Computed values

We ran r2SCAN+rVV10 on monoclinic CsAsS₂ (No. 15) and found that its band centre from the valence band top (filled shells, S 3p) is -2.04 eV. When rhombohedral Au₃NbSeTe₃ (No. 160) is calculated with DD-RSH-CAM, the theoretical band gap is 1.53 eV.